r²SCAN predicts that Rh2Ca2O7 [Fd-3m, No. 227] has a calculated E_gap of 0.00 eV.
r²SCAN predicts that AlAgAu2 [I4/mmm, No. 139] has a volume-normalised absorption cross-section of a small spherical particle in water over 400–700 nm of 20 μm²/μm³ and a volume-normalised absorption cross-section of a small spherical particle in water over 700–1350 nm of 2.2 μm²/μm³.
r²SCAN predicts that NbSr2O3N [Cmcm, No. 63] has an average volume per atom of 14.8 Å^3/atom.
r2SCAN+rVV10 gives GaNiTe2 [P3m1, No. 156] a ρ_calc of 6.39 g/cm^3, an E_compound − E_competing phases of 32 meV per atom, a cohesion energy of 3.54 eV per atom and a density of states at the Fermi level of 0.27 per eV per atom.
r²SCAN gives YMgNi2In4 [Amm2] an average interband contribution to Im(ε) in the 800–2500 nm range of 36.
HLE17 gives Fe2MnGe [Fm-3m, No. 225] a calculated E_gap of 0.00 eV.
r²SCAN predicts that Mg on amorphous Al2O3 (remark: a learned potential made the glass) has a work function of the separated electrode of 3.62 eV.
r²SCAN gives Pt2HfSc3 [Pmc21, No. 26] a Sc 3d PDOS at E_F (states/eV/Sc atom) of 0.87, a Hf 5d PDOS at E_F (states/eV/Hf atom) of 0.90 and a Pt 5d PDOS at E_F (states/eV/Pt atom) of 0.13.
r²SCAN gives YZr2Ga [Cmcm] (remark: metallic, and in good metals electrons carry most of the heat) a bulk-to-shear modulus ratio of 2.27, a longitudinal wave speed c_L of 4.42 km s⁻¹, a transverse wave speed c_T of 2.33 km s⁻¹, a Debye sound velocity v_D of 2.60 km s⁻¹, a Debye temperature of 270 K and a minimum lattice thermal conductivity of 0.61 W/mK.
HSE06 predicts that interstitial Ta in LiTa3O8 [C2/c] (remark: further charges may be stable) has a trap level E_t − E_v (+2/+1) of 4.53 eV and a trap depth E_c − E_t (+2/+1) of 0.45 eV.
r²SCAN gives the (011) surface of TaNb4C5 [Immm] (ending in Nb over C, Nb, C, Nb, C and Nb and, on the other side, ending in C over Ta) a mean surface energy γ of 2.40 J m-2 and a tensile surface stress averaged over both faces and all in-plane directions of 1.2 N/m.
HSE06 predicts that the (110) surface of Cd3ZnTe4 [Pmc21] (8.6 Å film) has an E_vac − E_CBM of 3.54 eV.